Sc3Pt4In4 in Immm by r²SCAN → small-sphere absorption in water over the 400–700 nm range 20 μm²/μm³, small-sphere absorption in water over the 700–1350 nm range 4.1 μm²/μm³
LaPt₂Cu intermetallic in R-3m by r²SCAN → small-sphere absorption in water over the 400–700 nm range 15 μm²/μm³, small-sphere absorption in water over the 700–1350 nm range 6.6 μm²/μm³
strontium copper bismuth arsenide Sr₂Cu₄BiAs₃ in P-4m2 by r²SCAN → small-sphere absorption in water over the 400–700 nm range 14 μm²/μm³, small-sphere absorption in water over the 700–1350 nm range 8.9 μm²/μm³
Mg₇Ag₂Ga intermetallic in P3m1 by r²SCAN → small-sphere absorption in water over the 400–700 nm range 10 μm²/μm³, small-sphere absorption in water over the 700–1350 nm range 5.0 μm²/μm³
scandium copper phosphide Sc₆CuP₂ in P-62m by r²SCAN → small-sphere absorption in water over the 400–700 nm range 19 μm²/μm³, small-sphere absorption in water over the 700–1350 nm range 5.8 μm²/μm³
terbium ruthenium phosphide TbRu₂P₂ in I4/mmm by r²SCAN → small-sphere absorption in water over the 400–700 nm range 16 μm²/μm³, small-sphere absorption in water over the 700–1350 nm range 5.9 μm²/μm³
B2 IrYb by r²SCAN → small-sphere absorption in water over the 400–700 nm range 27 μm²/μm³, small-sphere absorption in water over the 700–1350 nm range 4.6 μm²/μm³
NbFe in Pm-3m by r²SCAN → small-sphere absorption in water over the 400–700 nm range 11 μm²/μm³, small-sphere absorption in water over the 700–1350 nm range 4.1 μm²/μm³
Hf₅Si₃N in P6₃/mcm by r²SCAN → small-sphere absorption in water over the 400–700 nm range 11 μm²/μm³, small-sphere absorption in water over the 700–1350 nm range 5.6 μm²/μm³
SnRhNiLaAs in P4/nmm by r²SCAN → small-sphere absorption in water over the 400–700 nm range 17 μm²/μm³, small-sphere absorption in water over the 700–1350 nm range 5.8 μm²/μm³
Sr2Pd6AuGe in C2/m by r²SCAN → small-sphere absorption in water over the 400–700 nm range 19 μm²/μm³, small-sphere absorption in water over the 700–1350 nm range 6.2 μm²/μm³
Ni2ZnIn2 in P-3m1 by r²SCAN → small-sphere absorption in water over the 400–700 nm range 15 μm²/μm³, small-sphere absorption in water over the 700–1350 nm range 8.2 μm²/μm³
manganese iron aluminum carbide Mn₂Fe₄Al₂C in P4/mmm by r²SCAN → small-sphere absorption in water over the 400–700 nm range 17 μm²/μm³, small-sphere absorption in water over the 700–1350 nm range 5.6 μm²/μm³
lanthanum copper arsenide LaCuAs in P6₃/mmc by r²SCAN → small-sphere absorption in water over the 400–700 nm range 15 μm²/μm³, small-sphere absorption in water over the 700–1350 nm range 3.4 μm²/μm³
Y₆Ag₅ intermetallic in Immm by r²SCAN → small-sphere absorption in water over the 400–700 nm range 34 μm²/μm³, small-sphere absorption in water over the 700–1350 nm range 7.4 μm²/μm³
L10 IrNb by r²SCAN → small-sphere absorption in water over the 400–700 nm range 7.8 μm²/μm³, small-sphere absorption in water over the 700–1350 nm range 6.7 μm²/μm³
Sr2NiSn3 in Fmmm by r²SCAN → small-sphere absorption in water over the 400–700 nm range 16 μm²/μm³, small-sphere absorption in water over the 700–1350 nm range 6.6 μm²/μm³
Ca3Y2ScTe6 in C2/m by r2SCAN+rVV10 → small-sphere absorption in water over the 400–700 nm range 7.3 μm²/μm³, small-sphere absorption in water over the 700–1350 nm range 22 μm²/μm³
scandium hafnium selenide ScHfSe₃ in C2/m by r²SCAN → small-sphere absorption in water over the 400–700 nm range 7.1 μm²/μm³, small-sphere absorption in water over the 700–1350 nm range 15 μm²/μm³
gold phosphide AuP₂ in C2/c by r²SCAN → small-sphere absorption in water over the 400–700 nm range 11 μm²/μm³, small-sphere absorption in water over the 700–1350 nm range 9.6 μm²/μm³
LaCu6Al5 in Fddd by r²SCAN → small-sphere absorption in water over the 400–700 nm range 12 μm²/μm³, small-sphere absorption in water over the 700–1350 nm range 3.8 μm²/μm³
BaIrSn intermetallic in C2/m by r²SCAN → small-sphere absorption in water over the 400–700 nm range 18 μm²/μm³, small-sphere absorption in water over the 700–1350 nm range 5.9 μm²/μm³
Rh2WO6 in P42/mnm by r²SCAN → small-sphere absorption in water over the 400–700 nm range 13 μm²/μm³, small-sphere absorption in water over the 700–1350 nm range 1.0 μm²/μm³
Y₄Ag₂In₅ intermetallic in P2/m by r²SCAN → small-sphere absorption in water over the 400–700 nm range 18 μm²/μm³, small-sphere absorption in water over the 700–1350 nm range 6.7 μm²/μm³
La4ScZn in P4/mmm by r²SCAN → small-sphere absorption in water over the 400–700 nm range 17 μm²/μm³, small-sphere absorption in water over the 700–1350 nm range 4.0 μm²/μm³
HfVB4 in Immm by r²SCAN → small-sphere absorption in water over the 400–700 nm range 15 μm²/μm³, small-sphere absorption in water over the 700–1350 nm range 5.7 μm²/μm³
Y₈Ge₃PTe₄ in R-3m by r2SCAN+rVV10 → small-sphere absorption in water over the 400–700 nm range 13 μm²/μm³, small-sphere absorption in water over the 700–1350 nm range 4.3 μm²/μm³
calcium iridium gallium germanide Ca₃IrGa₃Ge₂ in P-62m by r²SCAN → small-sphere absorption in water over the 400–700 nm range 15 μm²/μm³, small-sphere absorption in water over the 700–1350 nm range 5.0 μm²/μm³
TiRhSn intermetallic in P-62m by r²SCAN → small-sphere absorption in water over the 400–700 nm range 10 μm²/μm³, small-sphere absorption in water over the 700–1350 nm range 3.0 μm²/μm³
Ni₃Ir intermetallic in I4/mmm by r²SCAN → small-sphere absorption in water over the 400–700 nm range 10 μm²/μm³, small-sphere absorption in water over the 700–1350 nm range 2.8 μm²/μm³
Y₆Ir₂Ga intermetallic in Immm by r²SCAN → small-sphere absorption in water over the 400–700 nm range 17 μm²/μm³, small-sphere absorption in water over the 700–1350 nm range 5.1 μm²/μm³
ScRh₂In intermetallic in Fm-3m by r²SCAN → small-sphere absorption in water over the 400–700 nm range 17 μm²/μm³, small-sphere absorption in water over the 700–1350 nm range 4.8 μm²/μm³